DFT results

[r2SCAN+rVV10] fcc Cu(100)/α-Li₃N(10-10) stack, lattice match 2: shortest nearest-neighbour distance across the interface = 2.08 Å, interfacial dipole shift = 2.13 eV
[r2SCAN meta-GGA] Pd4InSn12 in Im-3: imaginary part of the interband dielectric function at 0.5 eV = 171, imaginary part of the interband dielectric function at 0.75 eV = 108, imaginary part of the interband dielectric function at 1 eV = 83, imaginary part of the interband dielectric function at 1.25 eV = 41, imaginary part of the interband dielectric function at 1.5 eV = 30, imaginary part of the interband dielectric function at 2 eV = 25
[r2SCAN with HSE06 band edges] Bi7Nb3O18 in P1, Sn on Bi's site, site 1a at 0.91 0.71 0.41, in the growth that favours it most: E_form at the VBM (q = 0) = 2.04 eV, E_form at the VBM (q = -1) = 3.42 eV
[r2SCAN+rVV10] GdBiI6 in C2: minimum Gd–I interatomic distance = 3.05 Å, minimum Bi–I interatomic distance = 3.08 Å
[r2SCAN meta-GGA] Y6SnGe2S3 in C2/m: 4d-projected electron count per Y site in the occupied bands = 2.0, centroid of the occupied Y 4d PDOS (E_F = 0) = -2.75 eV, 5s-projected electron count per Sn site in the occupied bands = 1.3, centroid of the occupied Sn 5s PDOS (E_F = 0) = -7.16 eV, 5p-projected electron count per Sn site in the occupied bands = 3.1, centroid of the occupied Sn 5p PDOS (E_F = 0) = -1.50 eV
[HSE06 hybrid DFT] MgGe₀.₈₇₅Si₀.₁₂₅P₂ in #122, chemically disordered alloy: calculated E_g^SOC = 2.09 eV, calculated bowing parameter b of the energy gap = 0.06 eV
[r2SCAN meta-GGA] Ba5Rh6O18 in Im-3, (100) surface (remark: perhaps lowered by a distortion): surface energy γ = 0.82 J/m2
[r2SCAN+rVV10] R-3 MgPSe3(0001) on Pbam Ca2SnO4(010): ideal work of separation = 0.431 J/m2, shortest nearest-neighbour distance across the interface = 2.98 Å, interfacial dipole shift = 0.623 eV
[r2SCAN meta-GGA] Zn₀.₂₄₆Mg₀.₇₅₄O in #225, chemically disordered alloy: E_mix = -2.3 meV atom⁻¹, interaction parameter Ω = -0.024 eV per shared site, mass density = 4.45 g cm⁻³, volume expansion relative to Vegard's rule = 0.1 %
[HSE06 hybrid DFT] La2AgGa2 in C2/m, neutral B interstitial, 30-atom cell: mean density of states in a window of roughly ±0.4 eV centred on E_F = 0.525 states/eV per atom
[r2SCAN meta-GGA] SnBF₄ in #14, 119Sn Mössbauer spectroscopy: Sn isomer shift relative to CaSnO₃ or SnO₂ = 3.27 mm/s, ΔE_Q(Sn) = -3.59 mm/s, electric field gradient V_zz at Sn = 39.7 ×10²¹ V/m², EFG asymmetry parameter η at the Sn site = 0.76
[r2SCAN meta-GGA] BeAlCrSe₄ in #74: mass density = 4.94 g cm⁻³, energy above the convex hull of competing phases = 46 meV atom⁻¹, cohesive energy per atom = 3.90 eV atom⁻¹
[r2SCAN + SOC] Cu₃NbSe₂S₂ in #35, free carriers (electrons): peak relaxation-time-normalized power factor at 300 K = 14 ×10¹⁰ W/(m K² s), peak relaxation-time-normalized power factor at 600 K = 32 ×10¹⁰ W/(m K² s), peak relaxation-time-normalized power factor at 900 K = 41 ×10¹⁰ W/(m K² s)
[strained cells' levels (r2SCAN, without spin-orbit coupling)] Rb₂Sn₂O₃ in #166: deformation potential Ξ of the conduction band = 3.4 eV
[r2SCAN+rVV10] CsRbReS₄ in #11: electric field gradient V_zz at Cs = 3.25 ×10²¹ V/m², EFG asymmetry parameter η at the Cs site = 1, Cs NQCC (absolute value) = 0.270 MHz, highest ν_NQR(Cs) = 0.052 MHz, electric field gradient V_zz at Rb = -2.60 ×10²¹ V/m², EFG asymmetry parameter η at the Rb site = 0.82
[r2SCAN meta-GGA] V4GaSnC2 in P-6m2: plasma energy ħω_p = 3.36 eV, v_F,rms = 3.03 ×10⁵ m/s, λ × ρ_0 = 14.7 ×10⁻¹⁶ Ω m², minimum plasma energy ħω_p = 1.84 eV, max. plasma freq. = 3.90 eV, ρ_0λ along the best axis = 11.0 ×10⁻¹⁶ Ω m²